First-principles data

* Lu2Ni5B4 (C2/m): DFT-r2SCAN first-stage gravimetric Cu uptake capacity 5.1 %